crystal & space group & case & method & remark & result \\
\hline
monoclinic Rb$_{2}$ThUN$_{4}$ & P2/m & - & HSE06 hybrid DFT & - & calculated direct gap E$_{g}$^dir 2.52 eV; calculated SOC-corrected band gap 1.98 eV; calculated spin-orbit-corrected direct band-gap energy 2.32 eV \\
RuIn$_{3}$ & - & film with its surfaces parallel to the (100) planes, slab thickness of about 10 Å & r2SCAN meta-GGA & - & E$_{vac}$ − E$_{F}$ 4.1 eV \\
cubic BaSrHfSnO$_{6}$ & F$\bar{4}$3m & n-type conduction & HSE06 with spin–orbit coupling & - & maximum power factor divided by relaxation time at 600 K with a Seebeck coefficient magnitude of at least 100 μV/K 6.7 ×10¹⁰ W/(m K² s); maximum power factor divided by relaxation time at 900 K with a Seebeck coefficient magnitude of at least 100 μV/K 16 ×10¹⁰ W/(m K² s) \\
orthorhombic CrRh$_{5}$ & Cmmm & - & rVV10 & doubtful: it includes the strain energy of another functional's geometry & formation energy 0.0 eV atom⁻¹ \\
MgScNi & - & film with its surfaces parallel to the (001) planes, ≈8-Å-thick layer, indices in the ordered crystal's lattice basis & HSE06 hybrid DFT & - & E$_{vac}$ − E$_{F}$ 3.6 eV \\
tetragonal TaFe$_{6}$Ga & P4/mmm & - & PET-OMat-S (machine-learned potential) & - & volume per atom 13 Å³/atom \\
trigonal Ti$_{3}$VSn$_{2}$N$_{2}$ & P3m1 & - & r2SCAN meta-GGA & - & DOS at the Fermi level (SOC included) 0.58 per eV per atom \\
triclinic C$_{21}$H$_{23}$NO$_{5}$S & P1 & - & r²SCAN+rVV10 & - & m*$_{DOS}$ (electrons) 8.2 m_0; N$_{C}$ (300 K) 5.9e+20 cm⁻³; energy difference between the first and second conduction bands 0.83 eV; m$_{h}$* 10 m_0; hole DOS mass m$_{dh}$ 12 m_0; VB effective density of states at 300 K 1e+21 cm⁻³ \\